## PdCo (R3̄m, rhombohedral)
DFT-r2SCAN results
net moment per formula unit: 2.22 μB

## Mn₃Bi₄ScO₁₂ (C2, monoclinic)
DFT-r2SCAN results
net moment per formula unit: 12.0 μB

## CuDy₂O₄ (Cmce, orthorhombic)
DFT-PBEsol results
remark: 4f moments left out
net moment per formula unit: 0.00 μB

## Na₃BO₄ (P2₁/c, monoclinic)
DFT-HSE06 results
net moment per formula unit: 0.00 μB